DFT results

When orthorhombic BeCdSe2 (Pmc2_1) is calculated with r²SCAN, the constant-volume heat capacity at 50 K is 30.0 J/(mol K), the constant-volume heat capacity at 100 K is 56.4 J/(mol K), the constant-volume heat capacity at 200 K is 80.0 J/(mol K), the constant-volume heat capacity at 298 K is 89.2 J/(mol K), the constant-volume heat capacity at 600 K is 96.8 J/(mol K) and the constant-volume heat capacity at 1000 K is 98.8 J/(mol K). We ran r²SCAN on monoclinic Mg2Sr5Ba5 (C2/m) and found that its energy above hull (E_hull) is 57 meV per atom, its atomization energy per atom is 1.86 eV/atom, its density of states at the Fermi level is 1.14 per eV per atom, its unrenormalized Sommerfeld coefficient γ_0 is 32.4 mJ/(mol K²) and its ρ is 3.02 g/cc.